{"compound": "CaLaNS", "space_group": "R3m", "method": "DFT-r2SCAN", "ratio of bulk modulus to shear modulus": 2.10, "longitudinal wave speed cL [km/s]": 5.53, "transverse wave speed cT [km/s]": 2.99, "average acoustic velocity [km/s]": 3.33, "θD [K]": 361, "minimum phonon thermal conductivity [W/mK]": 0.85}